Task: estimate the r2SCAN result for D8₈ Mn₅Si₃.
Answer: E(lowest non-altermagnetic order) − E(lowest altermagnetic order) -216.2 meV per magnetic atom